{"formula": "orthorhombic CuAg9", "sg": "#65", "xc": "DFT (r2SCAN)", "N(EF) [per eV per atom]": 0.28}
{"formula": "TaSn", "sg": "P213", "xc": "DFT (r2SCAN)", "N(EF) [per eV per atom]": 0.34}
{"formula": "orthorhombic Y2MgCu2", "sg": "#71", "xc": "DFT (r2SCAN)", "N(EF) [per eV per atom]": 0.64}
{"formula": "hexagonal Ti3Ni2Zn3", "sg": "#189", "xc": "DFT (r2SCAN)", "N(EF) [per eV per atom]": 0.72}